Simulation summary

formula  space group  method  energy given off in reacting with ice [eV per molecule]
USb  R-3m, rhombohedral  r²SCAN+rVV10  3.05